{"formula": "SrAu2Zn4", "sg": "P42/mnm", "xc": "r2SCAN meta-GGA", "bulk modulus [GPa]": 81}
{"formula": "CdHgSeTe", "sg": "P-4m2, No. 115", "xc": "Stillinger-Weber (force field)", "bulk modulus [GPa]": 47}
{"formula": "Ir2Ba2Si2B", "sg": "C2/m, No. 12", "xc": "r2SCAN meta-GGA", "bulk modulus [GPa]": 67}
{"formula": "cesium ruthenate(VI)", "sg": "Pnma, No. 62", "xc": "r2SCAN meta-GGA", "bulk modulus [GPa]": 23}